First-principles data

[r2SCAN meta-GGA] tetragonal Cs5AuO2S (P4/mmm, No. 123): lowest Γ-point phonon frequency excluding acoustic modes (imaginary reported as negative) = 22.43 1/cm
[SevenNet-0 (machine-learned potential)] rhombohedral LaScO2 (R-3m, No. 166), external pressure of 12 GPa: lowest Γ-point phonon frequency excluding acoustic modes (imaginary reported as negative) = 68.97 1/cm
[GGA-PBEsol] hexagonal ordered ScSe0.5S0.5 (P63/mmc, No. 194): lowest Γ-point phonon frequency excluding acoustic modes (imaginary reported as negative) = 106.1 1/cm, ρ_ph(300 K) in the ab plane = 27.50 μΩ·cm, phonon-limited resistivity along the c axis at 300 K = 65.91 μΩ·cm, electron-phonon interaction constant lambda = 0.229, 300 K electron mean free path = 10.03 nm
[DFT-LDA] cubic Ba4O3F (Pm-3m, No. 221): lowest Γ-point phonon frequency excluding acoustic modes (imaginary reported as negative) = 84.89 1/cm
[MACE-MPA-0 (machine-learned potential)] monoclinic ordered CuLuS0.5Te1.5 (C2, No. 5): lowest Γ-point phonon frequency excluding acoustic modes (imaginary reported as negative) = 47.12 1/cm
[DFT-LDA] orthorhombic WO2Cl2 (tungsten(VI) dichloride dioxide) (Pmc21, No. 26): lowest Γ-point phonon frequency excluding acoustic modes (imaginary reported as negative) = -31.57 1/cm
[r2SCAN meta-GGA] trigonal Cd2Zn4S3Se3 (P3m1, No. 156), +0.5% equibiaxial strain in (10-10): lowest Γ-point phonon frequency excluding acoustic modes (imaginary reported as negative) = 27.74 1/cm
[r2SCAN meta-GGA] Cu3Ir4Sn2 (P-3m1), on the lattice of Cu3Ir4Ge2: lowest Γ-point phonon frequency excluding acoustic modes (imaginary reported as negative) = 75.89 1/cm
[r2SCAN meta-GGA] monoclinic Sc2BiS4 (C2/m, No. 12): lowest Γ-point phonon frequency excluding acoustic modes (imaginary reported as negative) = -58.10 1/cm
[GGA-PBEsol] Na2LiRhCl6 (R3), +0.8% uniaxial strain along [0001]: lowest Γ-point phonon frequency excluding acoustic modes (imaginary reported as negative) = 58.72 1/cm, mean high-frequency relative permittivity = 3.106, orientationally averaged refractive index in the long-wavelength limit = 1.762, double refraction (n_e − n_o) = -0.152
[r2SCAN meta-GGA] monoclinic MgPbP2O8 (C2/m, No. 12): lowest Γ-point phonon frequency excluding acoustic modes (imaginary reported as negative) = 105.9 1/cm, average lattice thermal conductivity at 300 K = 6.247 W/m·K, isotropic average of the lattice thermal conductivity tensor at 300 K in the absence of isotopic disorder = 6.275 W/m·K
[GGA-PBEsol] tetragonal MgHfPd (P4/nmm, No. 129): lowest Γ-point phonon frequency excluding acoustic modes (imaginary reported as negative) = 89.54 1/cm